## Nb$_{5}$Sn [Cmmm]
GGA-PBEsol results
theoretical band gap E$_{g}$: 0.00 eV

## YRhPt$_{2}$ [P4/mmm]
r²SCAN results
mean Bader charge on yttrium atoms: 1.75 e
mean Bader charge on rhodium atoms: -0.33 e
mean Bader charge on platinum atoms: -0.71 e